- CdZn6Te7 (R3m, no. 160): r²SCAN unit-cell volume (hexagonal axes, 42 atoms) 1238 Å³
- BiScS3 (P21/m, no. 11): r2SCAN+rVV10 cell volume V (Z = 2) 251.0 Å³